HSE06 hybrid DFT run on nickel monosilicide (#59) finished: unit-cell volume (4 atoms) = 45.11 Å³, volume per atom = 11.28 Å³
MACE-MPA-0 (machine-learned potential) run on IrPdSi2 (#31) finished: unit-cell volume = 117.3 Å³, number of formula units Z = 2
r2SCAN meta-GGA run on Ga12La4Pt (#229) finished: unit-cell volume (34 atoms) = 698.4 Å³
r2SCAN+D3(BJ) run on Nb2S6Se4Sn3 (#8) finished: unit-cell volume = 715.3 Å³, number of formula units Z = 2
r2SCANh run on Ca4O9Ta2 (#165) finished: unit-cell volume = 402.0 Å³, number of atoms in the cell = 30
r2SCAN+rVV10 run on AuSb3Ti2Zn (#131) finished: unit-cell volume = 287.8 Å³, number of formula units Z = 2, volume per atom = 20.56 Å³
GGA-PBE run on GeSi4 (#12) finished: unit-cell volume = 422.3 Å³, number of formula units Z = 4
GGA-PBEsol run on ZnTeSe4 (P2/c) finished: unit-cell volume (Z = 2) = 318.7 Å³
r2SCAN+rVV10 run on AlCuTe4Zn2 (#121) finished: unit-cell volume (16 atoms) = 441.0 Å³, volume per atom = 27.56 Å³
LC-ωPBE run on InAlPAs (R3m) finished: unit-cell volume (hexagonal axes, 24 atoms) = 558.7 Å³
r2SCAN meta-GGA run on AsO6SbSr (#149) finished: unit-cell volume = 121.5 Å³, number of formula units Z = 1
r2SCAN meta-GGA run on IrLiO6Y2 (#14) finished: unit-cell volume = 226.0 Å³, number of atoms in the cell = 20
r2SCAN+D3(BJ) run on GeSe (Pmma) finished: unit-cell volume = 115.1 Å³, number of atoms in the cell = 4
GGA-PBEsol run on Hf2Zr2NbN5 (I4mm) finished: unit-cell volume (Z = 2) = 227.7 Å³
GGA-PBE run on LiNaNb2O6 (#146) finished: unit-cell volume (hexagonal axes) = 352.8 Å³, number of formula units Z = 3
BEEF-vdW run on AuLa2Pt (#38) finished: unit-cell volume (Z = 2) = 219.1 Å³, volume per atom = 27.38 Å³
DFT-LDA run on HfInPt5 (#123) finished: unit-cell volume (7 atoms) = 118.1 Å³, volume per atom = 16.87 Å³
r2SCAN meta-GGA run on Ba2Br2CaO2 (#139) finished: unit-cell volume = 338.9 Å³, number of formula units Z = 2, volume per atom = 24.21 Å³
PET-MAD-S 1.6 (machine-learned potential) run on AlAs2B (#8) finished: unit-cell volume (24 atoms) = 464.7 Å³, volume per atom = 19.36 Å³
PET-MAD-S 1.6 (machine-learned potential) run on BaPPd (#109) finished: unit-cell volume = 288.7 Å³, number of atoms in the cell = 12
GGA-PBEsol run on Ba2Sn3 (#71) finished: unit-cell volume = 345.4 Å³, number of atoms in the cell = 10
rVV10 run on CSe2 (Pa-3) finished: unit-cell volume = 348.5 Å³, number of formula units Z = 4
PET-MAD-S 1.6 (machine-learned potential) run on SbTeY2 (#227) finished: unit-cell volume = 1895 Å³, number of formula units Z = 16
HISS run on Ge3SiTa2 (#38) finished: unit-cell volume = 185.1 Å³, number of formula units Z = 2
HSEsol run on As4BeGe2Hg (#121) finished: unit-cell volume = 346.9 Å³, number of formula units Z = 2
GGA-PBE run on N2NbTi (#141) finished: unit-cell volume (16 atoms) = 163.5 Å³
MACE-MPA-0 (machine-learned potential) run on Co2InSb (C2/m) finished: unit-cell volume (16 atoms) = 267.0 Å³
r2SCAN meta-GGA run on GaLaMg2N (#63) finished: unit-cell volume = 381.2 Å³, number of atoms in the cell = 20
r2SCAN meta-GGA run on S6Se2TiZr3 (#166) finished: unit-cell volume (hexagonal axes, 36 atoms) = 847.3 Å³
HSE06 hybrid DFT run on C2Li3N3O (#160) finished: unit-cell volume (hexagonal axes) = 318.1 Å³, number of formula units Z = 3, volume per atom = 11.78 Å³
r2SCAN+rVV10 run on Cl3Li2Tl (#115) finished: unit-cell volume = 135.1 Å³, number of formula units Z = 1
PET-OMat-S (machine-learned potential) run on BaLuP2Pd2 (#164) finished: unit-cell volume (6 atoms) = 128.1 Å³, volume per atom = 21.35 Å³